Calculated properties

| crystal | space group | method | remark | result |
|---|---|---|---|---|
| monoclinic CoAg₂Sn₄ | C2/m | DFT (r2SCAN) | - | unit cell volume (Z = 2) 296.8 Å³ |
| orthorhombic In₂AsPS₆ | Pmmm | DFT (r2SCAN) | - | conventional cell volume (Z = 2) 509.2 Å³; volume per atom 25.46 Å³ |
| pyrite-type RuO₂ | - | optB86b-vdW | - | unit cell volume (12 atoms) 114.0 Å³ |
| tetragonal Bi₂Te₃ | I4₁md | DFT (r2SCAN) | doubtful: it relaxed to a cell whose proportions differ from the given one's by over 8% | unit cell volume 838.7 Å³; number of atoms in the cell 20 |
| gamma-MnO2 | C2/m | DFT (r2SCAN) | not the ground state | unit cell volume (Z = 6) 173.9 Å³ |
| tetragonal Au₂ZnSnS₄ | I4̄2m | hybrid DFT (HSE06) | - | cell volume V 363.7 Å³; number of atoms in the cell 16 |
| Co2B | Fddd | DFT (r2SCAN) | - | volume of the unit cell 412.8 Å³; number of formula units Z 16; volume per atom 8.600 Å³ |
| tetragonal La₅YIn₂N₂ | I4/mmm | DFT-PBEsol | - | volume of the conventional unit cell 505.6 Å³; number of formula units Z 2 |
| tetragonal Ag₂Pt₃Zn | P4/mmm | DFT (LDA) | - | unit cell volume (6 atoms) 88.33 Å³ |
| hexagonal HfTe | P6₃mc | MS-PBEl | - | volume of the unit cell (Z = 2) 107.3 Å³ |
| orthorhombic NdCr₂Fe₁₀ | Immm | DFT-PBE | - | unit cell volume 335.4 Å³; number of atoms in the cell 26 |
| AlB2-type TiB₂ | P6/mmm | DFT-PBE | - | unit cell volume (Z = 1) 25.69 Å³ |
| RuAl5 | P4/mmm | r2SCAN+rVV10 | - | unit cell volume (6 atoms) 90.94 Å³ |
| TiWRhCu | P4mm | DFT-PBEsol | - | volume of the unit cell (Z = 1) 56.46 Å³; volume per atom 14.12 Å³ |
| tetragonal RuNiAl₂ | P4/mmm | SevenNet-l3i5 (machine-learned potential) | - | conventional cell volume (Z = 1) 51.61 Å³ |
| pyrochlore Y₂Zr₂O₇ | - | DFT-PBEsol | - | unit cell volume (88 atoms) 1135 Å³; volume per atom 12.90 Å³ |